Q: What does SevenNet-0 (machine-learned potential) give for tetragonal SnTiPb₂O₆ (P4/mmm, No. 123)?
A: The unit cell volume is 133.1 Å³ and the number of formula units Z is 1.

Task: estimate the PET-MAD-S 1.6 (machine-learned potential) result for orthorhombic AgYSrSTe₂ (Cmcm, No. 63).
Answer: unit cell volume 671.3 Å³ and number of formula units Z 4

Task: estimate the revPBE result for BiInO3 (R-3).
Answer: unit cell volume (hexagonal axes) 469.8 Å³ and number of formula units Z 6

Task: estimate the TPSS result for YPd2 (Fd-3m).
Answer: unit cell volume (24 atoms) 447.2 Å³

Task: estimate the GGA-PBE result for davemaoite (CaSiO₃) (Pm3̄m, No. 221).
Answer: unit cell volume 46.90 Å³ and number of formula units Z 1

Task: estimate the GGA-PBEsol result for ScTlS2 (P63/mmc).
Answer: unit cell volume 177.4 Å³ and number of atoms in the cell 8

Task: estimate the GGA-PBEsol result for tetragonal In₃Sc₂Sr (P4/mmm, No. 123).
Answer: unit cell volume (Z = 1) 148.1 Å³

Q: What does r²SCAN give for monoclinic ordered Ta₀.₅Nb₀.₅As (Pc, No. 7)?
A: The unit cell volume is 139.9 Å³ and the number of atoms in the cell is 8.

Q: What does PBE+U give for Rb3MnF7 (P4/mbm)?
A: The unit cell volume (Z = 2) is 404.1 Å³.

Task: estimate the GGA-PBEsol result for cubic TaGe (F4̄3m, No. 216).
Answer: unit cell volume 192.9 Å³, number of atoms in the cell 8 and volume per atom 24.12 Å³

Task: estimate the GGA-PBE result for MgS (P63mc).
Answer: unit cell volume 276.6 Å³, number of atoms in the cell 12 and volume per atom 23.05 Å³

Task: estimate the r2SCAN+rVV10 result for tetragonal TiGeTe (P4/nmm, No. 129).
Answer: unit cell volume 125.8 Å³ and number of formula units Z 2

Q: What does GGA-PBEsol give for monoclinic AlZn₂BaGe (C2, No. 5)?
A: The unit cell volume (10 atoms) is 211.1 Å³.

Q: What does r²SCAN give for orthorhombic ZrHfH (Cmme, No. 67)?
A: The unit cell volume is 196.4 Å³ and the number of formula units Z is 4.

Q: What does GGA-PBEsol give for tetragonal RuTa₂Ge₂ (P4/mbm, No. 127)?
A: The unit cell volume (Z = 2) is 157.0 Å³.

Task: estimate the r²SCAN result for hexagonal AlCa₃Na₃P₄ (P6₃mc, No. 186).
Answer: unit cell volume (Z = 2) 510.2 Å³

Q: What does r²SCAN give for tetragonal ordered AlP₀.₂₅Sb₀.₇₅ (P4̄m2, No. 115)?
A: The unit cell volume (8 atoms) is 216.2 Å³.

Q: What does r²SCAN give for Ta4GeC3 (R-3m)?
A: The unit cell volume (hexagonal axes) is 604.3 Å³ and the number of atoms in the cell is 48.

Q: What does GGA-PBEsol give for monoclinic Zr₃Sc₆SO₂ (C2/m, No. 12)?
A: The unit cell volume (Z = 2) is 440.5 Å³ and the volume per atom is 18.35 Å³.

Task: estimate the SG4 result for rhombohedral Zn₃CdMgSe₅ (R3m, No. 160).
Answer: unit cell volume (hexagonal axes) 725.7 Å³ and number of formula units Z 3

Q: What does GGA-PBEsol give for W2Cu5Pt7Ni2 (I-42m)?
A: The unit cell volume is 430.8 Å³ and the number of formula units Z is 2.

Task: estimate the MACE-MPA-0 (machine-learned potential) result for cubic RbCsTe (F4̄3m, No. 216).
Answer: unit cell volume (12 atoms) 665.3 Å³ and volume per atom 55.44 Å³

Q: What does r2SCAN+U give for rhombohedral LaFe₃B₄O₁₂ (R32, No. 155)?
A: The unit cell volume (hexagonal axes, 60 atoms) is 619.2 Å³.

Q: What does r2SCAN+U give for Mn6OF11 (Cm)?
A: The unit cell volume (36 atoms) is 458.6 Å³.